First-principles data

[DFT (PBEsol)] Co₃PtNi₂ [I4₁/amd], (001) slab, 21.0 Å film: net magnetic moment = 1.18 μB/atom
[DFT (r2SCAN)] Ba2IrAgZn6 [Fm-3m]: electrons per atom (filled shells, Ba 5p) = 6.0, band centre from the Fermi level (filled shells, Ba 5p) = -14.44 eV, electrons per atom (filled shells, Ir 5d) = 8.7, band centre from the Fermi level (filled shells, Ir 5d) = -2.96 eV, electrons per atom (filled shells, Ag 4d) = 9.8, band centre from the Fermi level (filled shells, Ag 4d) = -5.70 eV
[DFT (r2SCAN)] Ba2AlTaO6 [R-3m], at 600 K: lattice thermal conductivity (a) = 2.5 W/(m K), lattice thermal conductivity (b) = 2.5 W/(m K), lattice thermal conductivity (c) = 3.1 W/(m K)
[r2SCAN+rVV10] GaTeCl [Pnnm]: electron mass (along c) = 0.20 m_e, electron mass (along a) = 0.86 m_e, electron mass (along b) = 3.7 m_e